First-principles data

When Na2SrCl4 (Cmcm) is calculated with r²SCAN, the energy of formation is -2.40 eV per atom.

We ran r2SCAN+rVV10 with HSE06 band edges on a Se vacancy (V_Se) in TlSbP2Se6 (P21) (Wyckoff position 2a at (0.09, 0.7, 0.23), chemical potentials most favourable to the defect) (remark: further charges may be stable) and found that its formation energy with Fermi level in mid gap is 0.58 eV.

When Ca substituting for Si (Ca_Si) in alpha-Si3N4 (on the 6c site with fractional coordinates (0.08, 0.51, 0)) is calculated with r2SCAN with HSE06 band edges, the transition level above valence band (-1/-2) is 3.13 eV and the transition level below conduction band (-1/-2) is 3.00 eV.

We ran HSE06 on Mg3Ni2Cu (Cmmm) and found that its calculated band gap is 0.00 eV.

We ran r2SCAN+rVV10 on Mg2HgZn2Se5 (I-4m2) (at 300 K) and found that its median speed (heat carriers along the worst direction) is 2.0 km/s and its median lifetime (heat carriers along the worst direction) is 150 ps.

We ran r2SCAN+rVV10 on ZrTiS4 (P2/m) and found that its bulk over shear modulus is 1.42, its longitudinal sound speed is 4.68 km/s, its transverse sound speed is 2.82 km/s, its mean sound speed is 3.12 km/s, its Debye temperature is 336 K and its minimum lattice thermal conductivity is 0.75 W/(m K).

We ran r²SCAN on double perovskite Sr2CuWO6 and found that its electron mass (in the ab plane) is 1.6 m_e.

We ran DD-r2SCANH on BaCdS2O8 (R-3) (cell parameters taken from BaMgS2O8) and found that its calculated smallest direct gap is 9.178 eV.

We ran r²SCAN on SrPt5Ge2 (Immm) and found that its bulk modulus is 159 GPa.

When Fe2RuIr9 (P4/mmm) is calculated with r²SCAN, the nearest neighbours (Fe–Ir) is 2.67 Å, the nearest neighbours (Ir–Ir) is 2.69 Å and the nearest neighbours (Ru–Ir) is 2.69 Å.

When V2Cr4C3N3 (P3m1) is calculated with r²SCAN, the density of states within about 0.4 eV of the Fermi level is 0.376 states/eV per atom, the shear modulus (Hill average) is 245.0 GPa, the Young's modulus (Hill average) is 597.6 GPa, the elastic constant C11 is 627.2 GPa, the elastic constant C12 is 207.8 GPa and the elastic constant C13 is 169.6 GPa.

We ran MACE-MPA-0 (machine-learned potential) on Ti3Ni3GeSi2 (P-62m) and found that its volume is 13.5 Å³ per atom.

We ran r²SCAN on CrFe4Rh (F-43m) (+1.5% biaxial strain in the (001) plane) (remark: doubtful) and found that its volume is 13.2 Å³ per atom.

We ran r²SCAN on Y2Ni2Cu (Immm) and found that its mean Bader basin volume (Y) is 16.0 Å³, its mean Bader basin volume (Ni) is 19.1 Å³ and its mean Bader basin volume (Cu) is 18.7 Å³.

We ran PBEsol on CaHOI (P63mc) (pressure: 1.5 GPa) and found that its static permittivity is 8.1.

When TlIn3S5 (C2/m) (300 K) is calculated with r²SCAN, the median free path (heat carriers) is 2.8 nm, the median speed (heat carriers) is 1.4 km/s and the median lifetime (heat carriers) is 2.1 ps.